Computed values

Ni8ZnGe2 [C2/m] | DFT (r2SCAN) | formation energy from the elements: -0.1 eV atom⁻¹